Q: What does r2SCAN give for Mg3IrO6 (space group R-3)?
A: The pressure dependence ∂νi/∂P of the highest-frequency vibration is 5.2 cm-1/GPa, the Grüneisen parameter of the highest-frequency mode is 0.95, the γ_min for phonon modes with ω ≥ 50 cm-1 is 0.2 and the bulk modulus is 144 GPa.

Q: What does r2SCAN+U give for MnSe2O5 (space group C2/c)?
A: The pressure dependence ∂νi/∂P of the highest-frequency vibration is 0.6 cm-1/GPa, the Grüneisen parameter of the highest-frequency mode is 0.03, the γ_min for phonon modes with ω ≥ 50 cm-1 is -0.05 and the bulk modulus is 38 GPa.

Q: What does r2SCAN give for BaIn2 (space group Imma)?
A: The pressure dependence ∂νi/∂P of the highest-frequency vibration is 5.8 cm-1/GPa, the Grüneisen parameter of the highest-frequency mode is 1.40, the γ_min for phonon modes with ω ≥ 50 cm-1 is 0.9 and the bulk modulus is 34 GPa.

Q: What does r2SCAN give for CdO (space group Fm-3m)?
A: The pressure dependence ∂νi/∂P of the highest-frequency vibration is 5.6 cm-1/GPa, the Grüneisen parameter of the highest-frequency mode is 3.17, the γ_min for phonon modes with ω ≥ 50 cm-1 is 3.17 and the bulk modulus is 149 GPa.
Experiment gives CdO (Fm-3m) a bulk modulus of 148 GPa (monteponite, 298 K, isothermal, K' fixed at 4).

Task: estimate the r2SCAN result for Ba3MgPtO6 (space group R-3c).
Answer: pressure dependence ∂νi/∂P of the highest-frequency vibration 5.0 cm-1/GPa, Grüneisen parameter of the highest-frequency mode 0.92, γ_min for phonon modes with ω ≥ 50 cm-1 0.8 and bulk modulus 109 GPa